Simulation summary

Crystal, Space group, Method, Unit-cell volume (Z = 2) [Å³], Volume per atom [Å³]
orthorhombic SrCu3Ag2, Imm2, MACE-MPA-0 (machine-learned potential), 228.0, 19.00